Simulation summary

When P63/mcm Sc5Si3(0001) on P-3m1 La2O3(0001) is calculated with r2SCAN+rVV10 (remark: this method failed a lab check: work of separation), the separation work is 1.50 J/m². We ran r2SCAN+rVV10 on CdN<sub>2</sub>H<sub>6</sub>F<sub>2</sub> (space group C2/m) and found that its mean Bader atomic volume of cadmium is 14.8 Å³, its mean Bader atomic volume of nitrogen is 15.2 Å³, its mean Bader atomic volume of hydrogen is 3.0 Å³ and its mean Bader atomic volume of fluorine is 15.3 Å³. We ran a thermal average over PBEsol's bands (fitted to HSE06's, with spin-orbit coupling) on Al<sub>5</sub>CuS<sub>8</sub> (space group F-43m) and found that its hole conductivity effective mass (HSE06 bands) is 1.425 m₀. When Mg<sub>6</sub>GeO<sub>8</sub> (space group Fm-3m) (-1.6% (001) biaxial strain) is calculated with r²SCAN, the electron effective mass is 0.38 m₀. When WY<sub>6</sub>O<sub>12</sub> (space group R-3) is calculated with GGA-PBEsol, the mean clamped-ion dielectric constant is 4.615, the n<sub>∞</sub> (orientational average) is 2.148 and the birefringence (n<sub>e</sub> − n<sub>o</sub>) is -0.058. When Al<sub>2</sub>Cu<sub>2</sub>O<sub>5</sub> (space group P-1) is calculated with r²SCAN, the heat of formation is -2.15 eV/atom. When C22H18CuEr2N2O18 (space group No. 2) is calculated with r2SCAN+rVV10 (remark: 4f levels left out), the E_above_hull is 156 meV/atom, the density is 2.64 g cm⁻³ and the total mag. moment w/o 4f contribution is 1 μB per formula unit. When the (10-11) surface of Y<sub>3</sub>Se<sub>2</sub> (space group R-3c) (thickness t = 8.5 Å) is calculated with HISS, the work function φ is 3.08 eV. We ran r²SCAN on Al<sub>2</sub>In<sub>3</sub>Sr<sub>3</sub> (space group C2/m) and found that its R(450 nm) is 54 %, its R(550 nm) is 57 %, its R(633 nm) is 56 % and its R(650 nm) is 56 %. When Mg2Zn3O5 (space group R3m) is calculated with r2SCAN+D3(BJ), the electron effective mass is 0.28 m₀. We ran r²SCAN on Ga<sub>2</sub>Ag<sub>3</sub>Mg<sub>2</sub> (space group C2/m) and found that its plasma frequency ω<sub>p</sub> is 5.49 eV, its square root of the mean-square Fermi velocity is 9.47 ×10⁵ m/s, its electrical resistivity times electron MFP is 16.7 ×10⁻¹⁶ Ω m², its lowest plasma frequency ω<sub>p</sub> is 3.94 eV, its maximum plasma frequency is 6.65 eV and its resistivity–mean free path product along the best axis is 11.7 ×10⁻¹⁶ Ω m². We ran r2SCAN+rVV10 on GaK<sub>3</sub>Cs<sub>6</sub>Sb<sub>4</sub> (space group P6<sub>3</sub>/mmc) and found that its F<sub>vib</sub>(50 K) is 11 meV/atom, its F<sub>vib</sub>(100 K) is 1 meV/atom, its F<sub>vib</sub>(200 K) is -37 meV/atom, its F<sub>vib</sub>(298 K) is -87 meV/atom, its F<sub>vib</sub>(600 K) is -284 meV/atom and its F<sub>vib</sub>(1000 K) is -606 meV/atom. We ran r²SCAN on AlVRh<sub>2</sub> (space group I4/mmm) and found that its reflection dip wavelength λ<sub>dip</sub> is 740 nm and its dip reflectance is 51 %. When Zn<sub>5</sub>Rh (space group P-62m) is calculated with r²SCAN, the real part ε<sub>1</sub> of the complex permittivity for 633 nm light is -8.3 and the imaginary dielectric function ε<sub>2</sub>(633 nm) is 13. We ran anisotropic Eliashberg theory in r2SCAN on RhZr (space group Cmcm) and found that its T<sub>c</sub> (anisotropic Eliashberg, r2SCAN, any SOC correction included) is 1.7 K. We ran r²SCAN on Ag<sub>2</sub>Nb (space group P6/mmm) (remark: doubtful) and found that its c<sub>33</sub> is 368.0 GPa. When Na<sub>2</sub>NiSe<sub>2</sub>O<sub>8</sub> (space group P-1) is calculated with r2SCAN+U, the effective electron mass at 9° to the [11−1] direction is 0.61 m₀, the effective electron mass at 16° to the [1−10] direction is 0.72 m₀ and the effective electron mass at 11° to the [101] direction is 0.81 m₀. We ran r2SCAN+rVV10 on AlGa<sub>3</sub>N<sub>4</sub>(010) (Cm) [wurtzite (11-20)]/BaTiO<sub>3</sub>(110) (P4mm) and found that its separation work is 1.55 J/m², its minimum interfacial distance is 1.81 Å and its interface dipole potential step ΔV is 1.60 eV. We ran r²SCAN on Pt<sub>8</sub>Y<sub>2</sub>P (space group Amm2) and found that its Fermi-level density of states g(E<sub>F</sub>) in the presence of SOC is 0.41 per eV per atom and its cohesive energy E<sub>c</sub> including the spin-orbit interaction is 5.71 eV/atom. We ran r²SCAN on the (010) surface of Nb<sub>6</sub>O (space group C2/m) (terminated by half a plane of Nb<sub>2</sub>O, with 2 Nb beneath) and found that its surface relaxation Δz of the outer O atoms (relative to the slab center, outward positive) is -0.16 Å. We ran HSE on Cd<sub>2</sub>CaTe<sub>3</sub> (space group Cc) and found that its calculated E<sub>g</sub>^dir is 2.30 eV and its calculated band gap in the presence of spin-orbit coupling is 2.05 eV. We ran r²SCAN on NdNi2Sb2 (space group I4/mmm) and found that its per-atom electron population of the occupied Nd(5d) states is 2.4, its Nd 5d-band center vs. E<sub>F</sub> (occupied states) is -2.60 eV, its per-atom electron population of the occupied Ni(3d) states is 9.0, its Ni 3d-band center vs. E<sub>F</sub> (occupied states) is -1.97 eV, its per-atom electron population of the occupied Sb(5s) states is 1.6 and its Sb 5s-band center vs. E<sub>F</sub> (occupied states) is -10.56 eV. When Ge<sub>2</sub>Si<sub>2</sub>BrCl (space group P-3m1) is calculated with rev-vdW-DF2, the net magnetic moment μ is 0.00 Bohr magnetons per atom. We ran rVV10 on C<sub>28</sub>H<sub>15</sub>N<sub>5</sub> (space group P-1) (remark: doubtful) and found that its cell parameter a is 6.700 Å.